DFT results

Ag2FeGaO4 (space group P-3m1), at 300 K by r2SCAN+U => intragranular κ_lat along the a axis (grain size 100 nm) 13 W m⁻¹ K⁻¹, phonon thermal conductivity in the b direction inside one 100 nm grain 13 W m⁻¹ K⁻¹, phonon thermal conductivity in the c direction inside one 100 nm grain 14 W m⁻¹ K⁻¹
CaLa2HfO6 (space group P21/c), at 300 K by r2SCAN => intragranular κ_lat along the a axis (grain size 100 nm) 1.9 W m⁻¹ K⁻¹, phonon thermal conductivity in the b direction inside one 100 nm grain 1.6 W m⁻¹ K⁻¹, phonon thermal conductivity in the c direction inside one 100 nm grain 1.7 W m⁻¹ K⁻¹
UP2S6 (space group P42/m), at 600 K by r2SCAN+rVV10 => intragranular κ_lat along the a axis (grain size 100 nm) 0.72 W m⁻¹ K⁻¹, phonon thermal conductivity in the b direction inside one 100 nm grain 0.72 W m⁻¹ K⁻¹, phonon thermal conductivity in the c direction inside one 100 nm grain 1.0 W m⁻¹ K⁻¹
Zn2InTaN4 (space group Pmn21), at 600 K by r2SCAN => intragranular κ_lat along the a axis (grain size 100 nm) 8.8 W m⁻¹ K⁻¹, phonon thermal conductivity in the b direction inside one 100 nm grain 6.5 W m⁻¹ K⁻¹, phonon thermal conductivity in the c direction inside one 100 nm grain 8.6 W m⁻¹ K⁻¹
CuGa2AsS2 (space group I-4m2), at 300 K by r2SCAN => intragranular κ_lat along the a axis (grain size 100 nm) 5.5 W m⁻¹ K⁻¹, phonon thermal conductivity in the b direction inside one 100 nm grain 5.5 W m⁻¹ K⁻¹, phonon thermal conductivity in the c direction inside one 100 nm grain 2.5 W m⁻¹ K⁻¹
Cd2ZnS3 (space group Imm2), at 300 K by r2SCAN => intragranular κ_lat along the a axis (grain size 100 nm) 5.4 W m⁻¹ K⁻¹, phonon thermal conductivity in the b direction inside one 100 nm grain 3.9 W m⁻¹ K⁻¹, phonon thermal conductivity in the c direction inside one 100 nm grain 4.3 W m⁻¹ K⁻¹
CaSnO3 (space group R-3), at 600 K by r2SCAN => intragranular κ_lat along the a axis (grain size 100 nm) 4.6 W m⁻¹ K⁻¹, phonon thermal conductivity in the b direction inside one 100 nm grain 4.6 W m⁻¹ K⁻¹, phonon thermal conductivity in the c direction inside one 100 nm grain 3.2 W m⁻¹ K⁻¹
CsVS2 (space group C2/c), at 300 K by r2SCAN+rVV10 => intragranular κ_lat along the a axis (grain size 100 nm) 1.2 W m⁻¹ K⁻¹, phonon thermal conductivity in the b direction inside one 100 nm grain 0.58 W m⁻¹ K⁻¹, phonon thermal conductivity in the c direction inside one 100 nm grain 4.5 W m⁻¹ K⁻¹
CaMg5As4 (space group P-3m1), at 600 K by r2SCAN => intragranular κ_lat along the a axis (grain size 100 nm) 1.0 W m⁻¹ K⁻¹, phonon thermal conductivity in the b direction inside one 100 nm grain 1.0 W m⁻¹ K⁻¹, phonon thermal conductivity in the c direction inside one 100 nm grain 0.94 W m⁻¹ K⁻¹
Ca4NF5 (space group Immm), at 300 K by r2SCAN => intragranular κ_lat along the a axis (grain size 100 nm) 5.6 W m⁻¹ K⁻¹, phonon thermal conductivity in the b direction inside one 100 nm grain 3.3 W m⁻¹ K⁻¹, phonon thermal conductivity in the c direction inside one 100 nm grain 2.4 W m⁻¹ K⁻¹
La3NiAlS7 (space group P63), at 300 K by r2SCAN => intragranular κ_lat along the a axis (grain size 100 nm) 1.0 W m⁻¹ K⁻¹, phonon thermal conductivity in the b direction inside one 100 nm grain 1.0 W m⁻¹ K⁻¹, phonon thermal conductivity in the c direction inside one 100 nm grain 1.6 W m⁻¹ K⁻¹
La2ScAlO6 (space group P21/c), at 300 K by r2SCAN => intragranular κ_lat along the a axis (grain size 100 nm) 3.6 W m⁻¹ K⁻¹, phonon thermal conductivity in the b direction inside one 100 nm grain 3.5 W m⁻¹ K⁻¹, phonon thermal conductivity in the c direction inside one 100 nm grain 3.2 W m⁻¹ K⁻¹
double perovskite Ca2LuNbO6, at 300 K by r2SCAN => intragranular κ_lat along the a axis (grain size 100 nm) 2.4 W m⁻¹ K⁻¹, phonon thermal conductivity in the b direction inside one 100 nm grain 2.3 W m⁻¹ K⁻¹, phonon thermal conductivity in the c direction inside one 100 nm grain 2.4 W m⁻¹ K⁻¹
Y6MnSn2S14 (space group P3), at 600 K by r2SCAN => intragranular κ_lat along the a axis (grain size 100 nm) 0.67 W m⁻¹ K⁻¹, phonon thermal conductivity in the b direction inside one 100 nm grain 0.67 W m⁻¹ K⁻¹, phonon thermal conductivity in the c direction inside one 100 nm grain 0.71 W m⁻¹ K⁻¹
Ca2CrSbO6 (space group P21/c), at 300 K by r2SCAN+U => intragranular κ_lat along the a axis (grain size 100 nm) 5.3 W m⁻¹ K⁻¹, phonon thermal conductivity in the b direction inside one 100 nm grain 5.1 W m⁻¹ K⁻¹, phonon thermal conductivity in the c direction inside one 100 nm grain 5.3 W m⁻¹ K⁻¹
SnMoO4 (space group I41md), at 600 K by r2SCAN => intragranular κ_lat along the a axis (grain size 100 nm) 7.6 W m⁻¹ K⁻¹, phonon thermal conductivity in the b direction inside one 100 nm grain 7.6 W m⁻¹ K⁻¹, phonon thermal conductivity in the c direction inside one 100 nm grain 9.5 W m⁻¹ K⁻¹
Ca2SnO4 (space group Imma), at 300 K by r2SCAN => intragranular κ_lat along the a axis (grain size 100 nm) 8.5 W m⁻¹ K⁻¹, phonon thermal conductivity in the b direction inside one 100 nm grain 6.3 W m⁻¹ K⁻¹, phonon thermal conductivity in the c direction inside one 100 nm grain 6.3 W m⁻¹ K⁻¹
2H-CrSe2, at 300 K by r2SCAN+rVV10 => intragranular κ_lat along the a axis (grain size 100 nm) 18 W m⁻¹ K⁻¹, phonon thermal conductivity in the b direction inside one 100 nm grain 18 W m⁻¹ K⁻¹, phonon thermal conductivity in the c direction inside one 100 nm grain 1.2 W m⁻¹ K⁻¹
Y3ScS6 (space group R-3), at 300 K by r2SCAN => intragranular κ_lat along the a axis (grain size 100 nm) 2.9 W m⁻¹ K⁻¹, phonon thermal conductivity in the b direction inside one 100 nm grain 2.9 W m⁻¹ K⁻¹, phonon thermal conductivity in the c direction inside one 100 nm grain 2.5 W m⁻¹ K⁻¹
MnRhTiS4 (space group Cm), at 300 K by r2SCAN (remark: metallic, and in good metals electrons carry most of the heat; the lattice part leaves out scattering by electrons, so may be too high) => intragranular κ_lat along the a axis (grain size 100 nm) 1.3 W m⁻¹ K⁻¹, phonon thermal conductivity in the b direction inside one 100 nm grain 2.5 W m⁻¹ K⁻¹, phonon thermal conductivity in the c direction inside one 100 nm grain 1.6 W m⁻¹ K⁻¹
NdHo3S6 (space group P21/m), at 300 K by r2SCAN => intragranular κ_lat along the a axis (grain size 100 nm) 1.6 W m⁻¹ K⁻¹, phonon thermal conductivity in the b direction inside one 100 nm grain 3.2 W m⁻¹ K⁻¹, phonon thermal conductivity in the c direction inside one 100 nm grain 2.1 W m⁻¹ K⁻¹
CuGaTeSe (space group R3m), at 300 K by r2SCAN+rVV10 (remark: metallic, and in good metals electrons carry most of the heat; the lattice part leaves out scattering by electrons, so may be too high) => intragranular κ_lat along the a axis (grain size 100 nm) 4.1 W m⁻¹ K⁻¹, phonon thermal conductivity in the b direction inside one 100 nm grain 4.1 W m⁻¹ K⁻¹, phonon thermal conductivity in the c direction inside one 100 nm grain 3.5 W m⁻¹ K⁻¹
KGe3As3 (space group Pnma), at 600 K by r2SCAN+rVV10 => intragranular κ_lat along the a axis (grain size 100 nm) 0.56 W m⁻¹ K⁻¹, phonon thermal conductivity in the b direction inside one 100 nm grain 2.3 W m⁻¹ K⁻¹, phonon thermal conductivity in the c direction inside one 100 nm grain 0.24 W m⁻¹ K⁻¹
AgMnSnSe4 (space group Imma), at 300 K by r2SCAN (remark: metallic, and in good metals electrons carry most of the heat; the lattice part leaves out scattering by electrons, so may be too high) => intragranular κ_lat along the a axis (grain size 100 nm) 0.98 W m⁻¹ K⁻¹, phonon thermal conductivity in the b direction inside one 100 nm grain 1.4 W m⁻¹ K⁻¹, phonon thermal conductivity in the c direction inside one 100 nm grain 1.0 W m⁻¹ K⁻¹